DFT results

[AFQMC on cohesion (with the RPA's size correction)] BaMg2Cl6 in P-31m, no. 162: E_coh (AFQMC) = 3.916 eV/atom, proportion of the cohesion energy arising from correlation effects = 23 %
[AFQMC on cohesion (with the RPA's size correction)] CaPbAl4O8 in Imm2: E_coh (AFQMC) = 5.989 eV/atom, proportion of the cohesion energy arising from correlation effects = 31 %